First-principles data

Q: What does r²SCAN give for scheelite-type MoEuO4?
A: The maximum ρλ over the transport axes is 669 ×10⁻¹⁶ Ω m² and the current spin polarisation P is 100 %.

Task: estimate the r²SCAN result for ScZrAu2 [P4/mmm].
Answer: maximum ρλ over the transport axes 27.1 ×10⁻¹⁶ Ω m² and current spin polarisation P -1 %

Q: What does r²SCAN give for Ir2Nb3Ti3 [R32]?
A: The maximum ρλ over the transport axes is 16.3 ×10⁻¹⁶ Ω m².

Q: What does r²SCAN give for In3IrSr3Ge2 [P-62m]?
A: The maximum ρλ over the transport axes is 37.6 ×10⁻¹⁶ Ω m².

Q: What does r²SCAN give for LaMgSi [Pnma]?
A: The maximum ρλ over the transport axes is 40.8 ×10⁻¹⁶ Ω m².

Task: estimate the r²SCAN result for Au6Pd12Hf [R-3].
Answer: maximum ρλ over the transport axes 27.6 ×10⁻¹⁶ Ω m²

Task: estimate the r2SCAN+rVV10 result for 1T-PdSe2.
Answer: maximum ρλ over the transport axes 17.5 ×10⁻¹⁶ Ω m²

Q: What does r²SCAN give for Pd4Se [P-421c]?
A: The maximum ρλ over the transport axes is 32.6 ×10⁻¹⁶ Ω m².